GdV2O4 [Fddd] by harmonic phonons (r2SCAN+U, with PBEsol+U's Born charges) -> S_vib (298 K, r2SCAN+U) 140.0 J/(mol K), r2SCAN+U harmonic constant-volume heat capacity at 298 K 138.6 J/(mol K), minimum phonon frequency over cell-doubling q-points calculated with r2SCAN+U (negative values indicate imaginary modes) 44 cm-1, high-to-low edge ratio of the lowest vibrational band gap in r2SCAN with a Hubbard U correction (1 if no gap exists) 1, r2SCAN+U maximum zone-center phonon frequency without the nonanalytic correction 650 cm-1, r2SCAN+U most negative phonon frequency (0 if no imaginary modes) 0 cm-1
CuHgMn2O6 [C2/m] by harmonic phonons (r2SCAN+U, with PBEsol+U's Born charges) -> S_vib (298 K, r2SCAN+U) 183 J/(mol K), r2SCAN+U harmonic constant-volume heat capacity at 298 K 183 J/(mol K), minimum phonon frequency over cell-doubling q-points calculated with r2SCAN+U (negative values indicate imaginary modes) 18 cm-1, high-to-low edge ratio of the lowest vibrational band gap in r2SCAN with a Hubbard U correction (1 if no gap exists) 1, r2SCAN+U maximum zone-center phonon frequency without the nonanalytic correction 693 cm-1, r2SCAN+U most negative phonon frequency (0 if no imaginary modes) 0 cm-1